First-principles data

According to SevenNet-l3i5 (machine-learned potential), CdGa2S3Se (P1) has a volume of the unit cell (Z = 1) of 171.6 Å³.
At the r2SCAN+rVV10 level, CrGaSe₃ (P2₁/m, No. 11) shows a conventional cell volume (10 atoms) of 234.8 Å³.
At the DFT-PBE level, AgAlI₄ (I4̄, No. 82) shows a volume of the conventional unit cell of 538.6 Å³ and a number of formula units Z of 2.
According to DFT-r2SCAN, Al₃Pt₂Ta (P4/mmm, No. 123) has a conventional cell volume (Z = 1) of 90.52 Å³.
At the DFT-PBEsol level, Ga2BN2P (Imm2) shows a volume of the unit cell of 138.6 Å³, a number of formula units Z of 2 and a volume per atom of 11.55 Å³.
According to DFT-PBEsol, Zn3Si (Pmm2) has a cell volume of 58.92 Å³ and a number of atoms in the cell of 4.
According to MACE-MPA-0 (machine-learned potential), cubic antiperovskite IK₃O has a cell volume V of 159.6 Å³, a number of atoms in the cell of 5 and a volume per atom of 31.92 Å³.
According to SevenNet-l3i5 (machine-learned potential), Ge₂MgS₂Se (Immm, No. 71) has a unit cell volume (Z = 2) of 246.8 Å³.
According to DFT-r2SCAN, gunningite (ZnSO₄·H₂O) has a unit cell volume (36 atoms) of 354.2 Å³ and a volume per atom of 9.840 Å³.
At the GFN1-xTB (tight binding) level, As₃Ga₅P₂ (R3m, No. 160) shows a unit cell volume (hexagonal axes) of 700.8 Å³ and a number of formula units Z of 3.
According to GAM, NPdV₃ (Pm3̄m, No. 221) has a unit cell volume of 61.59 Å³ and a number of formula units Z of 1.
According to DFT-r2SCAN, Pb2MgN6Ge6O6 (R-3) has a volume of the conventional unit cell (hexagonal axes) of 972.2 Å³ and a number of formula units Z of 3.
At the DFT-r2SCAN level, Li₂Na₄PSb (Amm2, No. 38) shows a unit cell volume of 383.0 Å³, a number of atoms in the cell of 16 and a volume per atom of 23.94 Å³.
At the DFT-PBEsol level, AlO₆Sc₂Y (P4/mmm, No. 123) shows a volume of the unit cell (10 atoms) of 126.3 Å³.
According to DFT-r2SCAN, trinickel boride (Pnma, No. 62) has a unit cell volume (Z = 4) of 146.4 Å³.
According to PET-OMat-S (machine-learned potential), CdSe₅Sn₄ (R3̄m, No. 166) has a unit cell volume (hexagonal axes, Z = 3) of 809.7 Å³.
According to DFT-r2SCAN, RuTi₃V (R3m, No. 160) has a unit cell volume (hexagonal axes) of 229.9 Å³ and a number of formula units Z of 3.
At the r2SCAN+D4 level, KB6 (Pm-3m) shows a conventional cell volume of 74.13 Å³ and a number of formula units Z of 1.
According to DFT-PBEsol, Ba2InTaO6 (Fm-3m) has a volume of the conventional unit cell (Z = 4) of 565.7 Å³ and a volume per atom of 14.14 Å³.
At the DFT-r2SCAN level, In2Ga2AlSb5 (C222) shows a cell volume V of 1259 Å³, a number of formula units Z of 4 and a volume per atom of 31.48 Å³.
At the r2SCAN+U level, CuNi₂O₅Pt (C2/m, No. 12) shows a conventional cell volume (Z = 4) of 377.6 Å³.
At the DFT-r2SCAN level, AuO₂PSr₃ (Pbcm, No. 57) shows a unit-cell volume (28 atoms) of 630.0 Å³ and a volume per atom of 22.50 Å³.
At the rev-vdW-DF2 level, ClNSb₄ (P3m1, No. 156) shows a cell volume of 292.6 Å³, a number of atoms in the cell of 12 and a volume per atom of 24.39 Å³.
According to DFT-r2SCAN, BaF₅Fe (P2₁, No. 4) has a volume of the unit cell (Z = 2) of 197.3 Å³.
At the r2SCAN+rVV10 level, As₄Sc₈Se₃ (C2/m, No. 12) shows a unit cell volume of 633.0 Å³ and a number of formula units Z of 2.
According to HISS, GeSSnTe (C2/m, No. 12) has a volume of the unit cell of 416.1 Å³, a number of formula units Z of 4 and a volume per atom of 26.00 Å³.
At the DFT-r2SCAN level, B₂LaLuO₆ (P2₁/m, No. 11) shows a volume of the conventional unit cell of 233.4 Å³ and a number of formula units Z of 2.
According to DFT-HSE06, CdSe₃TeZn₃ (Cm, No. 8) has a unit cell volume of 416.2 Å³ and a number of formula units Z of 2.
According to DFT-PBE, AgAuCu₂Sn₂ (I4mm, No. 107) has a cell volume of 226.7 Å³ and a number of formula units Z of 2.
At the CHGNet 0.3.0 (machine-learned potential) level, HfOSc₂Ta (P4/mmm, No. 123) shows a conventional cell volume of 89.27 Å³ and a number of formula units Z of 1.
According to PET-OMat-S (machine-learned potential), Ca₃LaSi₈ (P4̄m2, No. 115) has a unit cell volume of 254.3 Å³ and a number of atoms in the cell of 12.
At the PBE0 level, BaCN₂O₃SiSr (R3c, No. 161) shows a volume of the unit cell (hexagonal axes) of 2803 Å³ and a number of atoms in the cell of 162.